Calculated properties

With r²SCAN+U, we obtain for Co2 In2 O7 in I41/amd, No. 141 a valence-band separation Ev1 − Ev2 within the VBM spin channel of 0.07 eV.
With r²SCAN with HSE06 band edges, we obtain for platinum silicide on beryllium telluride (110) (remark: this method failed a lab check: a barrier's change between two contacts on one III–V crystal; this method failed a lab check: a barrier's change between two nitrides or other such compounds on Si or Ge) a Schottky barrier to the conduction band of 1.72 eV and a Schottky barrier to the valence band of 0.685 eV.
Calculations on Cd7 Mg1 S4 Se4 in P3m1, No. 156 with PET-OMat-S (machine-learned potential) yield a bulk modulus of 49 GPa.
In experiments on Cl1 O8 Pb2 Se2 V1 (monoclinic), the band gap is 2.41 eV. With HSE06, corrected for spin-orbit coupling, we obtain for Cl1 O8 Pb2 Se2 V1 in P21, No. 4 a theoretical band gap Eg of 2.71 eV.
Calculations on Fe14 Ge1 Mn1 in Cmmm, No. 65 with r2SCAN yield a density of electronic states at εF of 0.64 per eV per atom.
With r²SCAN+rVV10, we obtain for Cu1 K1 Pu1 Se3 in Cmcm, No. 63 a largest sphere-integrated spin magnetic moment of 4.28 μB.
Calculations on Cd2 Cl9 Mg1 Rb3 in P-3m1, No. 164 with r²SCAN+rVV10 shifted to the HSE06 gap yield an optical absorption edge at 1 μm⁻¹ (direct transitions only) of 4.55 eV, a theoretical absorption onset relative to the band gap of 0.41 eV, an optical absorption edge at 10 μm⁻¹ (direct transitions only) of 6.63 eV, an α_direct at λ = 589 nm of 0.00 per μm and an ideal solar cell efficiency η (thickness L = 0.5 μm, direct absorption) of 0.0 %.
With TPSS, we obtain for HfZrSnS6 in P3m1 (remark: doubtful: it includes the strain energy of another functional's geometry) a formation energy per atom of -0.91 eV atom⁻¹.
Calculations on Co1 O14 S2 Tb2 Te2 in P-1, No. 2 (calculated at 300 K) with r²SCAN+U yield a frequency ω at which the normalized cumulative κL reaches 50% of 43 1/cm.
Calculations on F6 Os1 Rb1 in R-3m, No. 166 with r2SCAN yield an E_coh (SOC) of 4.14 eV atom⁻¹.
Calculations on Ge1 Lu1 Rb1 S3 in P21/m, No. 11 with r²SCAN + SOC yield a valence-band spin-splitting energy of 0.00 meV, a linear-in-k valence-band spin-splitting parameter of 0.00 eV Å, a conduction-band spin splitting Δc of 0.00 meV and a spin-splitting coefficient α for conduction electrons of 0.00 eV Å.
With r2SCAN, we obtain for In2 La3 in Immm, No. 71 a bulk modulus of 44 GPa.
Calculations on P3 Pr1 Zn3 in P63/mmc, No. 194 with r2SCAN (remark: 4f levels left out) yield a ∂Eg/∂p of -32.4 meV/GPa, a theoretical band gap volume deformation potential of 2.57 eV, a theoretical direct-gap volume deformation potential aV of 0.67 eV and a hydrostatic bulk modulus of 79.3 GPa.
With r²SCAN with HSE06 band edges, we obtain for Al vacancy in GaAl2N3 in Cm (site 2a at 0.39 0 0.28) a N_unpaired (q = -2) of 1 and a N_unpaired (q = -3) of 0.00.
With r²SCAN+U, we obtain for a random alloy of Sr3Fe3Nb0.2Sb0.8Si2O14 in P321, No. 150 a formation energy per atom of -2.64 eV atom⁻¹.
Calculations on cerium tetraboride in P4/mbm, No. 127 with r2SCAN yield a smallest boron–boron separation d_min of 1.65 Å and a Ce–B nearest-neighbor distance of 2.74 Å.